Simulation summary

monoclinic CoHf₂SrP₄ (#11) was studied in r2SCAN, where its unit cell volume equals 301.6 Å³ and its number of formula units Z equals 2.
orthorhombic Sn₃PdV₁₂ (#47) was studied in r2SCAN, where its unit cell volume (Z = 1) equals 242.4 Å³ and its volume per atom equals 15.15 Å³.
Within SevenNet-0 (machine-learned potential), monoclinic Nb₂Ag₂N₃F₃ (#5) is found to have a cell volume of 270.9 Å³, a number of formula units Z of 2 and a volume per atom of 13.54 Å³.
Within EAM (force field), Ta2W2Mo (Fmm2) is found to have a cell volume V of 331.6 Å³ and a number of formula units Z of 4.
Within r²SCAN+D4, beta-ZrNBr is found to have a volume of the unit cell (hexagonal axes, 18 atoms) of 341.1 Å³.
Within PBEsol, orthorhombic IrCoRuSi₆ (#44) is found to have a cell volume (Z = 2) of 253.0 Å³.
Within r2SCAN, fluorite-type Sn₂Pt is found to have a unit cell volume (12 atoms) of 272.6 Å³.
tetragonal Ge₃ZrO₈ (#121) was studied in MACE-MPA-0 (machine-learned potential), where its unit cell volume (24 atoms) equals 252.3 Å³.
Within r²SCANh, monoclinic RuZrGa₁₄Bi₈O₃₆ (#3) is found to have a unit cell volume (Z = 1) of 794.4 Å³ and a volume per atom of 13.24 Å³.
Sr2Fe2BiSbN (Cm) was studied in PET-OMat-S (machine-learned potential), where its volume of the conventional unit cell equals 314.9 Å³, its number of atoms in the cell equals 14 and its volume per atom equals 22.49 Å³.
triclinic LaSeO₃F (#2) was studied in r2SCAN, where its unit-cell volume (Z = 2) equals 230.9 Å³.
Within r2SCAN, cubic In₃Na₂ (#213) is found to have a cell volume of 579.4 Å³ and a number of formula units Z of 4.
Within PBE, Cd2Hg2SeTe3 (R3m) is found to have a conventional cell volume (hexagonal axes, 24 atoms) of 838.8 Å³.
Within r2SCAN, monoclinic Rh₂MnNa₃S₆ (#12) is found to have a unit cell volume (24 atoms) of 429.8 Å³.
Within HSE06, Li4IrO4 (Pmmm) is found to have a cell volume (9 atoms) of 95.49 Å³.
hexagonal Mo₂Sc₃Si₃ (#193) was studied in r2SCAN, where its unit cell volume equals 269.1 Å³, its number of atoms in the cell equals 16 and its volume per atom equals 16.82 Å³.
Within r2SCAN, cubic AlPdAg₂ (#216) is found to have a conventional cell volume of 253.0 Å³, a number of formula units Z of 4 and a volume per atom of 15.81 Å³.
ErIrBe4 (F-43m) was studied in r2SCAN, where its volume of the conventional unit cell (Z = 4) equals 280.3 Å³.
orthorhombic GaP (#36) was studied in optB88-vdW, where its cell volume V (8 atoms) equals 170.4 Å³.
Within rMS-RPBEl, AgNi2Au2Sn (Imm2) is found to have a cell volume V of 195.5 Å³, a number of formula units Z of 2 and a volume per atom of 16.29 Å³.
Within r2SCAN, orthorhombic AuScY₂ (#44) is found to have a unit cell volume of 208.1 Å³, a number of atoms in the cell of 8 and a volume per atom of 26.01 Å³.
tetragonal Cr₂Ca₂Si₂C (#139) was studied in r²SCAN+rVV10, where its volume of the unit cell equals 240.0 Å³ and its number of atoms in the cell equals 14.
CsTe (Pbam) was studied in LDA, where its cell volume V (8 atoms) equals 319.6 Å³ and its volume per atom equals 39.95 Å³.
Within r2SCAN, monoclinic Tl₂SiO₅ (#15) is found to have a volume of the unit cell (64 atoms) of 870.4 Å³.
hexagonal PtSTe (#186) was studied in PBE+D3(BJ), where its volume of the unit cell equals 123.1 Å³ and its number of atoms in the cell equals 6.
GeSi3 (R3m) was studied in PBEsol, where its unit cell volume (hexagonal axes, 12 atoms) equals 247.6 Å³.
tetragonal RhRuSc₆ (#139) was studied in r2SCAN, where its volume of the unit cell (16 atoms) equals 334.6 Å³.
Within r2SCAN, tetragonal WLiCsO₄ (#82) is found to have a volume of the unit cell of 289.4 Å³ and a number of atoms in the cell of 14.
Within SevenNet-0 (machine-learned potential), 4H-ZnSe (#186) is found to have a cell volume of 189.4 Å³ and a number of formula units Z of 4.
Within LDA, orthorhombic ZnBeSeTe (#25) is found to have a volume of the conventional unit cell of 85.56 Å³, a number of formula units Z of 1 and a volume per atom of 21.39 Å³.
cubic Fe (#229) was studied in EAM (force field), where its unit cell volume equals 23.27 Å³ and its number of atoms in the cell equals 2.
PtAg4 (R-3m) was studied in r2SCAN, where its unit cell volume (hexagonal axes, 15 atoms) equals 250.1 Å³ and its volume per atom equals 16.67 Å³.